Within r2SCAN+rVV10, trigonal P4Th2Y3 (No. 164) is found to have a crystal density of 6.33 g/cm^3, a cohesive energy of 6.01 eV atom⁻¹ and a total DOS at the Fermi energy of 0.296 per eV per atom.